Computed values

MACE-MPA-0 (machine-learned potential) run on Zn3STe2 (#21) finished: unit cell volume (Z = 2) = 284.8 Å³, volume per atom = 23.74 Å³
r²SCAN+rVV10 run on Sn2PtS4Se2 (#156) finished: cell volume V (Z = 1) = 203.5 Å³, volume per atom = 22.61 Å³
r²SCAN+D3(BJ)+SOC run on ZnBi2F12 (P-1) finished: conventional cell volume (15 atoms) = 203.9 Å³
DFT (LDA) run on Na2O2 (sodium peroxide) (#189) finished: conventional cell volume = 137.5 Å³, number of formula units Z = 3
rVV10 run on C14H4Se12 (#2) finished: conventional cell volume (30 atoms) = 519.4 Å³
PET-MAD-S 1.6 (machine-learned potential) run on La2Zr2O7 (Fd-3m) finished: cell volume V = 1259 Å³, number of formula units Z = 8
DFT-r2SCAN run on Rb2K3OsO6 (#12) finished: cell volume (Z = 2) = 426.2 Å³
SevenNet-0 (machine-learned potential) run on SrCaNi8Sn4 (#97) finished: conventional cell volume = 476.1 Å³, number of formula units Z = 2, volume per atom = 17.00 Å³